Computed values

compound  space group  method  result
W₃Ni₃B₂  P6̄2m  r²SCAN  volume of the conventional unit cell (8 atoms) 89.52 Å³
RbKGeF6  P3m1  PET-MAD-S 1.6 (machine-learned potential)  volume of the conventional unit cell 133.4 Å³; number of atoms in the cell 9
TlBa₂TaO₆  Fm3̄m  r²SCAN  volume of the conventional unit cell (40 atoms) 599.2 Å³
RbK₂TaSe₄  I4̄2m  N12  volume of the conventional unit cell 600.1 Å³; number of formula units Z 2
epsilon-niobium nitride  P6₃/mmc  PET-OMAD-S (machine-learned potential)  volume of the conventional unit cell (Z = 4) 84.94 Å³; volume per atom 10.62 Å³
CdIn₂GeSbAs₃  Cm  SevenNet-l3i5 (machine-learned potential)  volume of the conventional unit cell 473.9 Å³; number of formula units Z 2
ordered Ga₀.₅Al₀.₅N  R3m  GGA-PBEsol  volume of the conventional unit cell (hexagonal axes) 131.0 Å³; number of atoms in the cell 12
Ba₂RuSnO₆  P4/mmm  GGA-PBEsol  volume of the conventional unit cell 132.5 Å³; number of formula units Z 1
RbNbV2O8  Pnma  r²SCAN  volume of the conventional unit cell 757.4 Å³; number of formula units Z 4; volume per atom 15.78 Å³
Ca₂Pd₂H₅  P4/mmm  r2SCAN+rVV10  volume of the conventional unit cell 99.00 Å³; number of atoms in the cell 9; volume per atom 11.00 Å³
Ti₂Mo₂C₃N  Cmmm  PET-MAD-S 1.6 (machine-learned potential)  volume of the conventional unit cell (16 atoms) 163.3 Å³; volume per atom 10.20 Å³
ordered ZrSe₀.₅S₀.₅  P3̄m1  r2SCAN+rVV10  volume of the conventional unit cell (16 atoms) 298.5 Å³
Th₃Te  P4/nmm  r²SCAN  volume of the conventional unit cell 260.2 Å³; number of formula units Z 2; volume per atom 32.52 Å³
Nb₃ReS₈  R3m  rVV10  volume of the conventional unit cell (hexagonal axes, 36 atoms) 696.1 Å³; volume per atom 19.34 Å³
Y₃Rh₂Ag  P4/mmm  r²SCAN  volume of the conventional unit cell 127.5 Å³; number of atoms in the cell 6
AuAlS₂  P3̄m1  DFT-LDA  volume of the conventional unit cell (Z = 1) 66.75 Å³; volume per atom 16.69 Å³
HfMo₂N₃  C2/m  GGA-PBEsol  volume of the conventional unit cell 249.2 Å³; number of atoms in the cell 24
NiWP2  P63/mmc  mBEEF  volume of the conventional unit cell 105.3 Å³; number of formula units Z 2
CdAl₄As₄Te  R3m  r²SCAN  volume of the conventional unit cell (hexagonal axes) 746.1 Å³; number of formula units Z 3
Sn3Ge4Te7  C2/m  GGA-PBE  volume of the conventional unit cell (Z = 2) 827.6 Å³
1T-platinum ditelluride  -  MACE-MPA-0 (machine-learned potential)  volume of the conventional unit cell 78.31 Å³; number of atoms in the cell 3; volume per atom 26.10 Å³
BiRuAl2O6  R3  GGA-PBEsol  volume of the conventional unit cell (hexagonal axes, Z = 3) 314.8 Å³; volume per atom 10.49 Å³
AuNi₂Sn  Amm2  MACE-MPA-0 (machine-learned potential)  volume of the conventional unit cell 243.6 Å³; number of atoms in the cell 16
Cu₂Mg₂Hg₃CdGa₂Te₁₀  C2  r2SCAN+rVV10  volume of the conventional unit cell 1247 Å³; number of formula units Z 2; volume per atom 31.18 Å³
HfZr₂Pd₄As₄  Pm  r²SCAN  volume of the conventional unit cell 199.7 Å³; number of formula units Z 1
Zr₂SiAsTe₂  P4̄m2  r2SCAN+rVV10  volume of the conventional unit cell (Z = 1) 139.6 Å³
ZrCu₂Si₂  I4/mmm  r²SCAN  volume of the conventional unit cell (10 atoms) 142.5 Å³; volume per atom 14.25 Å³
In₈B₂AsPSb₈  C222  MACE-MPA-0 (machine-learned potential)  volume of the conventional unit cell (Z = 2) 1222 Å³
Rh₂Co₃  R3̄m  GGA-PBEsol  volume of the conventional unit cell (hexagonal axes, Z = 3) 179.1 Å³
TiZn₅Sb  P4/mmm  WC  volume of the conventional unit cell 117.4 Å³; number of atoms in the cell 7; volume per atom 16.77 Å³
YCo₄Ni  Cmmm  GGA-PBEsol  volume of the conventional unit cell (Z = 2) 157.8 Å³
Pt2NbGe2  I4/mmm  GGA-PBEsol  volume of the conventional unit cell 163.6 Å³; number of atoms in the cell 10